First-principles data

the sodium iron molybdenum oxide NaFeMoO$_5$ in C2/c, #15 was studied in DFT (r2SCAN), where its maximum altermagnetic splitting ΔE$_{max}$ equals 0.33 eV, its avg. altermagnetic splitting ΔE$_{avg}$ equals 0.079 eV and its energy of the lowest non-altermagnetic order relative to the lowest altermagnetic order equals 2.1 meV per magnetic atom.